{"formula": "Pd6PtCu", "sg": "No. 123", "xc": "DFT (r2SCAN)", "plasma frequency [eV]": 5.03, "rms Fermi velocity [×10⁵ m/s]": 3.38, "resistivity times mean free path [×10⁻¹⁶ Ω m²]": 8.88, "lowest plasma frequency [eV]": 4.28, "highest plasma frequency [eV]": 5.37, "resistivity times mean free path along best axis [×10⁻¹⁶ Ω m²]": 8.12}
{"formula": "LaNiZn2", "sg": "No. 63", "xc": "DFT (r2SCAN)", "plasma frequency [eV]": 4.07, "rms Fermi velocity [×10⁵ m/s]": 5.32, "resistivity times mean free path [×10⁻¹⁶ Ω m²]": 16.4, "lowest plasma frequency [eV]": 3.13, "highest plasma frequency [eV]": 4.88, "resistivity times mean free path along best axis [×10⁻¹⁶ Ω m²]": 11.7}
{"formula": "Ca5Zn4", "sg": "No. 14", "xc": "DFT (r2SCAN)", "plasma frequency [eV]": 2.91, "rms Fermi velocity [×10⁵ m/s]": 3.22, "resistivity times mean free path [×10⁻¹⁶ Ω m²]": 20.5, "lowest plasma frequency [eV]": 2.63, "highest plasma frequency [eV]": 3.17, "resistivity times mean free path along best axis [×10⁻¹⁶ Ω m²]": 17.2}
{"formula": "CrTiS3", "sg": "R-3", "xc": "DFT (r2SCAN)", "plasma frequency [eV]": 1.28, "rms Fermi velocity [×10⁵ m/s]": 2.28, "resistivity times mean free path [×10⁻¹⁶ Ω m²]": 73.4, "lowest plasma frequency [eV]": 1.22, "highest plasma frequency [eV]": 1.39, "resistivity times mean free path along best axis [×10⁻¹⁶ Ω m²]": 63.4}
{"formula": "θ-CuGa2", "sg": "P4/mmm", "xc": "DFT (r2SCAN)", "plasma frequency [eV]": 7.95, "rms Fermi velocity [×10⁵ m/s]": 12.6, "resistivity times mean free path [×10⁻¹⁶ Ω m²]": 10.1, "lowest plasma frequency [eV]": 6.59, "highest plasma frequency [eV]": 8.55, "resistivity times mean free path along best axis [×10⁻¹⁶ Ω m²]": 9.00}
{"formula": "FeNi2RhN", "sg": "No. 123", "xc": "DFT (r2SCAN)", "plasma frequency [eV]": 4.38, "rms Fermi velocity [×10⁵ m/s]": 3.16, "resistivity times mean free path [×10⁻¹⁶ Ω m²]": 9.54, "lowest plasma frequency [eV]": 4.28, "highest plasma frequency [eV]": 4.43, "resistivity times mean free path along best axis [×10⁻¹⁶ Ω m²]": 9.49}
{"formula": "Co3Al2Si3", "sg": "P-1", "xc": "DFT (r2SCAN)", "plasma frequency [eV]": 2.33, "rms Fermi velocity [×10⁵ m/s]": 2.97, "resistivity times mean free path [×10⁻¹⁶ Ω m²]": 33.4, "lowest plasma frequency [eV]": 2.07, "highest plasma frequency [eV]": 2.66, "resistivity times mean free path along best axis [×10⁻¹⁶ Ω m²]": 26.5}
{"formula": "ZrRu3C", "sg": "No. 221", "xc": "DFT (r2SCAN)", "plasma frequency [eV]": 4.18, "rms Fermi velocity [×10⁵ m/s]": 5.75, "resistivity times mean free path [×10⁻¹⁶ Ω m²]": 16.4}
{"formula": "Pt12Al3Sb", "sg": "No. 123", "xc": "DFT (r2SCAN)", "plasma frequency [eV]": 2.34, "rms Fermi velocity [×10⁵ m/s]": 2.73, "resistivity times mean free path [×10⁻¹⁶ Ω m²]": 26.8, "lowest plasma frequency [eV]": 1.26, "highest plasma frequency [eV]": 2.73, "resistivity times mean free path along best axis [×10⁻¹⁶ Ω m²]": 20.4}
{"formula": "Sr4Pd5PtP6", "sg": "No. 71", "xc": "DFT (r2SCAN)", "plasma frequency [eV]": 2.98, "rms Fermi velocity [×10⁵ m/s]": 4.45, "resistivity times mean free path [×10⁻¹⁶ Ω m²]": 28.0, "lowest plasma frequency [eV]": 1.84, "highest plasma frequency [eV]": 3.45, "resistivity times mean free path along best axis [×10⁻¹⁶ Ω m²]": 21.0}
{"formula": "MoCoNi2", "sg": "No. 119", "xc": "DFT (r2SCAN)", "plasma frequency [eV]": 3.90, "rms Fermi velocity [×10⁵ m/s]": 3.24, "resistivity times mean free path [×10⁻¹⁶ Ω m²]": 11.5, "lowest plasma frequency [eV]": 2.75, "highest plasma frequency [eV]": 4.36, "resistivity times mean free path along best axis [×10⁻¹⁶ Ω m²]": 9.55}
{"formula": "Pd7CuP2", "sg": "No. 139", "xc": "DFT (r2SCAN)", "plasma frequency [eV]": 4.50, "rms Fermi velocity [×10⁵ m/s]": 5.10, "resistivity times mean free path [×10⁻¹⁶ Ω m²]": 13.9, "lowest plasma frequency [eV]": 4.33, "highest plasma frequency [eV]": 4.84, "resistivity times mean free path along best axis [×10⁻¹⁶ Ω m²]": 12.8}